Calculated properties

Rb2Pb2Ti2O7 in P-3m1 was studied in r2SCAN meta-GGA, where its principal component of the electric field gradient at the titanium site equals 3.39 ×10²¹ V/m², its asymmetry parameter of the electric field gradient at Ti equals 0.00, its magnitude of CQ(Ti) equals 20.3 MHz and its highest ν_NQR(Ti) equals 4.34 MHz.
Ba2Ag3BiSb4 in P-4m2 was studied in r²SCAN+rVV10, where its principal component of the electric field gradient at the barium site equals -0.39 ×10²¹ V/m², its asymmetry parameter of the electric field gradient at Ba equals 0.46, its magnitude of CQ(Ba) equals 2.25 MHz, its highest ν_NQR(Ba) equals 1.16 MHz, its principal component of the electric field gradient at the bismuth site equals -50.8 ×10²¹ V/m² and its asymmetry parameter of the electric field gradient at Bi equals 0.00.